r²SCAN run on Ca3MoO6 (space group R-3) finished: maximum polar LO phonon wavenumber = 731 cm^-1